Simulation summary

tin nitride (Sn3N4) [No. 220] by r2SCAN meta-GGA → conventional cell volume (28 atoms) 416.6 Å³